With r2SCAN with spin–orbit coupling, we obtain for orthorhombic Ca3P4 in Fdd2 (remark: The undoped crystal's own electrons and holes change the coefficient by 10 μV/K or more up to 10¹⁹ per cm³ at 900 K, and the second set's often at heavier doping and lower temperature too. Those values hang on the gap, and on giving electrons and holes the same relaxation time. r2SCAN usually makes a gap too narrow. HSE06 gives these bands a gap of 1.47 eV) an intrinsic a-axis thermopower at 600 K of -220 μV/K, an intrinsic Sbb(600 K) of -725 μV/K, an intrinsic Sbb(900 K) of -521 μV/K, a thermopower S (undoped, c direction, 600 K) of -436 μV/K and a thermopower S (undoped, c direction, 900 K) of -315 μV/K.

Calculations on AuRhS2 in R-3m with r2SCAN with spin–orbit coupling (remark: The undoped crystal's own electrons and holes change the coefficient by 10 μV/K or more up to 10¹⁸ per cm³ at 600 K and up to 10¹⁹ at 900 K, and the second set's often at heavier doping and lower temperature too. Those values, of which some even have their sign reversed, hang on the gap, and on giving electrons and holes the same relaxation time. r2SCAN usually makes a gap too narrow. HSE06 gives these bands a gap of 1.53 eV) yield an intrinsic a-axis thermopower at 600 K of -520 μV/K, an intrinsic a-axis thermopower at 900 K of -351 μV/K, a thermopower S (undoped, c direction, 600 K) of -331 μV/K and a thermopower S (undoped, c direction, 900 K) of -227 μV/K.

Calculations on monoclinic Y3BiO3 in C2/m with r2SCAN with spin–orbit coupling (remark: The undoped crystal's own electrons and holes change the coefficient by 10 μV/K or more up to 10¹⁹ per cm³ at 600 K and up to 10¹⁹ at 900 K, and the second set's often at heavier doping and lower temperature too. Those values hang on the gap, and on giving electrons and holes the same relaxation time. r2SCAN usually makes a gap too narrow. HSE06 gives these bands a gap of 0.70 eV) yield a thermopower S at room temperature (undoped, direction of third-highest electrical conductivity) of -27 μV/K, a thermopower S at 600 K (undoped, direction of third-highest electrical conductivity) of -89 μV/K and a thermopower S at 900 K (undoped, direction of third-highest electrical conductivity) of -124 μV/K.